We ran r2SCAN on ω-Hf (at 600 kelvin) and found that its median phonon group velocity (heat-carrying modes, minimum-κ direction) is 1.4 km/s and its median relaxation time of heat-carrying phonons along the lowest-κ direction is 5.7 ps.
When Sc₂Au₂Zn₃ in #12 is calculated with PBEsol, the N(E) within ~0.4 eV of EF is 0.530 states/eV per atom.
We ran r2SCAN on Na₅Er₄Si₄O₁₆F in #82 and found that its electron band mass is 0.51 m₀.
When Sr₂TaN₃ in #15 is calculated with r2SCAN, the bulk elastic modulus is 76 GPa.
We ran r2SCAN on Sc₃Zr₃PdTe₂ in #189 and found that its bare plasma frequency ωpl is 3.03 eV, its RMS Fermi velocity is 3.36 ×10⁵ m/s, its λ × ρ0 is 18.2 ×10⁻¹⁶ Ω m², its smallest principal plasma frequency is 1.93 eV, its maximum plasma frequency is 4.49 eV and its product of resistivity and electron mean free path along the most favourable axis is 8.28 ×10⁻¹⁶ Ω m².
We ran r2SCAN on RbNaTcO₄ in #82 and found that its hole effective mass mh* in the (001) plane is 9.5 m₀.
When FeCrIrO6 in P-31c is calculated with r2SCAN+U, the Fe 3d orbital occupancy per atom is 5.6, the band center ε_3d − EF of occupied Fe states is -6.69 eV, the Cr 3d orbital occupancy per atom is 4.0, the band center ε_3d − EF of occupied Cr states is -2.79 eV, the Ir 5d orbital occupancy per atom is 6.2 and the band center ε_5d − EF of occupied Ir states is -5.02 eV.
When C₁₄H₁₄O₃P₂S in #2 is calculated with r2SCAN+rVV10, the average volume per atom is 10 Å3/atom.
When CuAlSe₂(110) (I-42d) grown on Si(110) (Fd-3m) is calculated with r2SCAN+rVV10, the work of separation W_sep is 1.95 J m⁻² and the shortest interatomic distance across the interface is 2.23 Å.
We ran r2SCAN shifted to the HSE06 gap on RbPu₄O₁₂ in #12 and found that its calculated absorption onset energy minus bandgap is 0.00 eV, its optical absorption edge at 10 μm⁻¹ (direct transitions only) is 1.70 eV, its α_direct at λ = 589 nm is 4.8 per μm and its ideal solar cell efficiency for a 0.5 μm thick absorber with direct absorption only is 30.9 %.
When Al2V2O7 in C2/c is calculated with r2SCAN+U, the bulk elastic modulus is 137 GPa.
When CdBe₂STe₂ in #21 is calculated with r2SCAN, the harmonic average of the effective mass of holes over crystal directions is 0.331 m₀.
When LiScNpS4 in Imma is calculated with r2SCAN shifted to the HSE06 gap, the calculated absorption onset energy minus bandgap is 0.31 eV, the optical absorption edge at 10 μm⁻¹ (direct transitions only) is 3.47 eV, the α_direct at λ = 589 nm is 0.00 per μm and the ideal solar cell efficiency for a 0.5 μm thick absorber with direct absorption only is 6.8 %.
We ran r2SCAN on Ni₂₅Ge₉ in #147 and found that its bare plasma frequency ωpl is 2.35 eV, its RMS Fermi velocity is 1.94 ×10⁵ m/s, its λ × ρ0 is 18.8 ×10⁻¹⁶ Ω m², its smallest principal plasma frequency is 2.11 eV, its maximum plasma frequency is 2.46 eV and its product of resistivity and electron mean free path along the most favourable axis is 17.3 ×10⁻¹⁶ Ω m².
We ran r2SCAN+rVV10 on Al₂O₃(01-12) (R-3c) grown on CdP₂(010) (Pna2₁), coincidence cell 2 and found that its ideal work of separation is 0.584 J m⁻², its shortest interatomic distance across the interface is 2.40 Å and its interface dipole is 0.0233 eV.
When NH₄HS₂O₇ in #14 is calculated with r2SCAN+rVV10, the me* at 6° from [10−1] is 0.54 m₀, the electron effective mass along b is 0.66 m₀ and the me* at 3° from [101] is 0.67 m₀.
We ran r2SCAN on Ba3Ga3Si in Imm2 and found that its net magnetic moment μ is 0.1 Bohr magnetons per atom.
We ran r2SCAN+rVV10 on Hg₂AlSbCl₄ in #60 and found that its E_f is -1.2 eV per atom.
When Te on As's site in FeSi4As4 in P1 (site 1a at 0.33 0.23 0.77) is calculated with DD-RSH-CAM, the (+1/0) defect level above the top of the valence band is 1.30 eV and the (+1/0) defect level below the bottom of the conduction band is 0.03 eV.
We ran HSE06 on Ba₂ZrSnO₆ in #123 (remark: doubtful: it includes the strain energy of another functional's geometry) and found that its E_f is -2.9 eV per atom.
When Hf₄PtSi₅ in #12 is calculated with r2SCAN, the average volume per atom is 16 Å3/atom.
When LaZn₂ in #189 is calculated with r2SCAN, the spectral extent of optical hyperbolicity is 0.00 eV and the avg. Im ε_inter for λ from 800 to 2500 nm is 48.
When ZnScTlSSe₃ in #1 is calculated with r2SCANh, the calculated min. direct gap is 2.242 eV.
We ran r2SCAN on Pd5InAl4 in P4/mmm and found that its Pd 4d orbital occupancy per atom is 9.4, its band center ε_4d − EF of occupied Pd states is -3.97 eV, its In 5s orbital occupancy per atom is 1.0, its band center ε_5s − EF of occupied In states is -6.80 eV, its In 5p orbital occupancy per atom is 2.1 and its band center ε_5p − EF of occupied In states is -4.00 eV.